{"formula": "FeCrF6", "sg": "R-3", "case": "at 300 K", "xc": "r²SCAN+U", "a-axis κ_ph within one 100 nm crystallite [W/m·K]": 6.7, "grain-interior phonon thermal conductivity parallel to b at 100 nm grain size [W/m·K]": 6.7, "lattice thermal conductivity along the c axis within a single 100 nm grain [W/m·K]": 9.4}
{"formula": "Sb4Te3", "sg": "R-3m", "case": "-1.5% uniaxial strain along [11-20]", "xc": "r2SCAN", "mean transverse strain ε_trans [%]": 0.736}